PBE0 gives Ca on Ga's site next to N on O's site in beta-Ga2O3 in C2/m a (-2/-1) level relative to the valence band maximum of 3.34 eV. DFT-r2SCAN gives HfMoGe in Pnma an unscreened Drude ħω_p of 3.08 eV, a minimum unscreened plasma energy over polarizations of 2.76 eV, a lowest plasmon energy of 20.41 eV, an opaque-surface solar absorptance α_sol of 46 %, a VLT (10 nm film) of 20 % and a hyperbolic spectral bandwidth Δ(ħω) of 0.00 eV. DFT-r2SCAN gives zinc-blende GeSi in F-43m an energy separation between the two highest valence bands of 0.00 eV. r2SCAN+rVV10 shifted to the HSE06 gap predicts that TlBeBr3 in C2/m has a direct optical absorption onset E_onset at 1 μm⁻¹ of 4.83 eV, a computed absorption onset energy minus bandgap of 0.41 eV, a direct optical absorption onset E_onset at 10 μm⁻¹ of 5.17 eV, a 589 nm absorption coefficient due to k-conserving transitions of 0.00 per μm and a maximum theoretical PV efficiency for a 0.5-micrometer-thick absorber (direct absorption only) of 0.0 %. DFT-HSE06 gives Sr3LaFe4O12 in Im-3m a computed band gap in one spin channel of 2.19 eV. HSE06 + SOC predicts that holes in Ag2HgSiSe3S in Cm has a Seebeck coefficient at 900 K and a carrier concentration of 1e+18 cm⁻³ of 700 μV K⁻¹, a Seebeck coefficient at 900 K and a carrier concentration of 1e+19 cm⁻³ of 507 μV K⁻¹, a Seebeck coefficient at 900 K and a carrier concentration of 1e+20 cm⁻³ of 314 μV K⁻¹ and a Seebeck coefficient at 900 K and a carrier concentration of 1e+21 cm⁻³ of 145 μV K⁻¹. r2SCAN with HSE06 band edges gives O vacancy in BiSc(BO3)2 in R-3 (remark: further charges may be stable) a zero-phonon line (ZPL) for hole capture at q = 0 of 2.96 eV, a lattice reorganization energy λ (h⁺ capture, initial q = 0) of 1.67 eV, a mean phonon energy ħω for hole capture at q = 0 of 58 meV, a classical activation energy for non-radiative capture of a hole by the defect with charge 0 of 0.25 eV, a peak emission energy Eem for hole capture at charge 0 (if radiative) of 1.29 eV and a full width at half maximum of the emission band at room temperature for hole capture at charge 0 of 0.82 eV. r2SCAN+rVV10 and r2SCAN predicts that Ga2Te2Se in Cc (remark: signs depend on the cell's orientation) has a piezoelectric constant e31 of 0.02 C m⁻², a piezoelectric constant e32 of 0.11 C m⁻², a piezoelectric constant e33 of 0.17 C m⁻² and a piezoelectric constant e35 of -0.06 C m⁻². r2SCAN+rVV10 gives a film of orthorhombic Ag3Sn(001) on tetragonal YSi2(103) a work of separation W_sep of 1.34 J m-2, a shortest interatomic distance across the interface of 2.42 angstrom and a work function of Ag3Sn minus that of YSi2 of 0.09 eV. DFT-r2SCAN predicts that Ta2AlCo5 in C222 ([100] axis strained uniaxially by -1.2%) (remark: without LO-TO splitting) has a highest phonon wavenumber at q = 0 (without LO–TO splitting) of 383 cm-1. HSE06 + SOC predicts that holes in the valence band of α-strontium pyrovanadate in P-1 (remark: The holes are so heavy that they may hop rather than move in bands, which the calculation assumes) has a Seebeck coefficient at 600 K and a carrier concentration of 1e+18 cm⁻³ of 824 μV K⁻¹, a Seebeck coefficient at 600 K and a carrier concentration of 1e+19 cm⁻³ of 626 μV K⁻¹, a Seebeck coefficient at 600 K and a carrier concentration of 1e+20 cm⁻³ of 428 μV K⁻¹ and a Seebeck coefficient at 600 K and a carrier concentration of 1e+21 cm⁻³ of 232 μV K⁻¹. DFT (LDA) gives a two-dimensional (2D) nanosheet of ZrPt2Se4Te2 in Cm (1 ML) (remark: doubtful) a surface electron affinity (EA) of 4.92 eV. DFT-r2SCAN predicts that the (11-20) surface of In5Te2SeS2 in R-3m (8.3 Å film) has an average nearest-neighbor distance ⟨dNN⟩ of 2.750 angstrom, a film thickness measured between the outermost atomic centers of 6.897 angstrom and a shortest interatomic distance d_min of 2.543 angstrom. r2SCAN+rVV10 shifted to the HSE06 gap predicts that Gd3UO4Br4 in Amm2 has a refractive index na at 589 nm of 2.24, a refractive index along the b axis at 589 nm of 2.33 and an index of refraction along c at a wavelength of 589 nm of 2.11. r2SCAN+rVV10 predicts that non-crystalline 78SiO2-17.1Al2O3-4.9P2O5 (mol%) (remark: a learned potential made the glass) has a density ρ of 2.454 g cm⁻³, a Young modulus of 75.599 GPa, a ⟨CN_cation⟩ of 4.040, an average bond length of 1.651 angstrom and a ΔEf of -2.956 eV per atom. r2SCAN+rVV10 predicts that CdAlBiTe in R3m has an electric field gradient Vzz at Cd of -5.00 ×10²¹ V/m², a ηQ(Cd) of 0.00, an electric field gradient Vzz at Al of 0.88 ×10²¹ V/m², a ηQ(Al) of 0.00, a modulus of the aluminum nuclear quadrupole coupling e²Qq/h of 3.12 MHz and a highest Al NQR frequency of 0.937 MHz. r2SCAN+U predicts that Ba3Ni2O6 in I4/mmm has a nearest-neighbour Ni–O distance of 1.92 angstrom and a nearest-neighbour Ba–O distance of 2.71 angstrom. DFT-r2SCAN gives BaSr4Ca in P4/mmm an average Bader charge of Ba of 0.40 e, an average Bader charge of Sr of 0.20 e and an average Bader charge of Ca of -1.21 e. DFT-r2SCAN gives AgSbAsO6 in C2/c a largest local spin moment inside an integration sphere of 0.47 μ_B, a mean spin-splitting energy over the uppermost 1 eV of the occupied bands of 0.045 eV, a mean spin splitting ⟨ΔEs⟩ of the empty bands (lowest 1 eV) of 0.077 eV and an energy difference E_non-AM − EAM between the most stable non-altermagnetic and altermagnetic orders of -5.2 meV per magnetic atom. r2SCAN+rVV10 predicts that In2ZrSe3 in P21/m has a computed band gap Eg of 0.22 eV. r2SCAN+rVV10 predicts that non-crystalline 55.1SnO2·26.1In2O3·18.8Ga2O3 (remark: a learned potential made the glass) has a density ρ of 6.412 g cm⁻³, a Young modulus of 116 GPa, a ⟨CN_cation⟩ of 5.52, an average bond length of 2.064 angstrom and a ΔEf of -1.83 eV per atom. DFT-r2SCAN gives the LuBiO2 (0001) surface in R-3m (terminated by Bi over O) a work function of 3.55 eV. DFT-r2SCAN predicts that La2CoAgZn in P4/mmm has a C11 of 101 GPa, a C12 of 34.0 GPa, a C13 of 25.6 GPa, a C33 of 141 GPa, a C44 of 11.9 GPa and a C66 of 25.8 GPa. DFT-r2SCAN predicts that Sr2Au3Zn2 in Cmcm has an E_form of -0.64 eV per atom.